First-principles data

crystal, theory, remark, result
Ru (10-10) [P63/mmc]/MgSiAs2 (110) [I-42d], r²SCAN+rVV10, this method failed a lab check: work of separation, work of separation 2.98 J m⁻²
R-3m RbYS2(10-14) on Fm-3m PbSe(110), r²SCAN+rVV10, -, work of separation 0.456 J m⁻²; shortest interatomic distance across the interface 2.94 Å; interface dipole potential -0.747 eV
LuPd (100) [Pm-3m]/Gd3NbO7 (010) [Cmcm], r²SCAN+rVV10, this method failed a lab check: work of separation, work of separation 1.34 J m⁻²
Y3Ge4 (001) [Cmcm]/CaIn2P2 (0001) [P63/mmc], r²SCAN+rVV10, this method failed a lab check: work of separation, work of separation 1.54 J m⁻²
Au (111)/Co2Si-structured Ni2Si (210), r²SCAN+rVV10, -, work of separation 2.81 J m⁻²; angle of contact 0 degrees; separation between the metal and substrate slabs 1.84 Å
R-3m Bi2Se3(0001) on I4/mmm RbAgO(110), r²SCAN+rVV10, -, work of separation 0.34 J m⁻²; shortest interatomic distance across the interface 3.18 Å; interface dipole potential 1.67 eV
RhTe (10-10) [P63/mmc]/NbIr3 (110) [Pm-3m], r²SCAN+rVV10, -, work of separation 3.00 J m⁻²; shortest interatomic distance across the interface 2.79 Å; interfacial contact potential 0.18 eV
Al (100) [Fm-3m]/TiPtGe (100) [F-43m], r²SCAN+rVV10, this method failed a lab check: work of separation, work of separation 2.74 J m⁻²
NiAl (110) [Pm-3m]/HgCdTe2 (100) [P-4m2] [zincblende (110)], r²SCAN+rVV10, this method failed a lab check: work of separation, work of separation 1.10 J m⁻²
Al (111) [Fm-3m]/BiGaO3 (010) [Pcca], r²SCAN+rVV10, this method failed a lab check: work of separation, work of separation 0.282 J m⁻²
Fm-3m Pt(110) on I41/a SrAu2O4(110), r²SCAN+rVV10, this method failed a lab check: work of separation, work of separation 2.43 J m⁻²
ZrH2 (101) [I4/mmm]/CaGeN2 (110) [I-42d], r²SCAN+rVV10, this method failed a lab check: work of separation, work of separation 1.64 J m⁻²
R-3m Ca2AsI(0001) on F-43m BeS(110), r²SCAN+rVV10, -, work of separation 0.0878 J m⁻²; shortest interatomic distance across the interface 2.55 Å; interface dipole potential -0.795 eV
"TiN (100) [Fm-3m]/AlTi4N3 (0001) [P63/mmc], lattice match 2", r²SCAN+rVV10, -, work of separation 2.98 J m⁻²; shortest interatomic distance across the interface 2.14 Å; interfacial contact potential -2.06 eV
TaMoN (001) [P4/nmm]/MoS2 (0001) [R3m], r²SCAN+rVV10, this method failed a lab check: work of separation, work of separation 0.900 J m⁻²
MgGeN2 (100) [Pna21]/HfO2 (10-1) [P21/c], r²SCAN+rVV10, -, work of separation 2.23 J m⁻²; shortest interatomic distance across the interface 1.80 Å; interface dipole potential -0.18 eV
Nb2C (100) [Pnma]/BAsO4 (100) [I-4], r²SCAN+rVV10, this method failed a lab check: work of separation, work of separation 3.45 J m⁻²
Ta3N5 (001) [Cmcm]/ZnAs (001) [Pbca], r²SCAN+rVV10, -, work of separation 1.30 J m⁻²; shortest interatomic distance across the interface 1.96 Å; interface dipole potential -0.97 eV
TiSi2 (010) [Cmcm]/InAs (110) [F-43m], r²SCAN+rVV10, this method failed a lab check: work of separation, work of separation 1.56 J m⁻²
Li (110) [Im-3m]/CaF2 (111) [Fm-3m], r²SCAN+rVV10, this method failed a lab check: work of separation, work of separation 0.37 J m⁻²
Pm-3m ZrRh3(110) on I-42d CuInS2(110), r²SCAN+rVV10, this method failed a lab check: work of separation, work of separation 2.59 J m⁻²
"I-42d AgInS2(101) on F-43m CdSe(110), fit 2", r²SCAN+rVV10, -, work of separation 0.746 J m⁻²; shortest interatomic distance across the interface 2.52 Å; interface dipole potential 0.249 eV
I-42d CuAlSe2(110) on F-43m ScPtSb(110), r²SCAN+rVV10, -, work of separation 1.05 J m⁻²; shortest interatomic distance across the interface 2.43 Å; interface dipole potential 0.671 eV
PtS (110) [P42/mmc]/CuBSe2 (101) [I-42d], r²SCAN+rVV10, -, work of separation 1.48 J m⁻²; shortest interatomic distance across the interface 2.20 Å; interface dipole potential 0.762 eV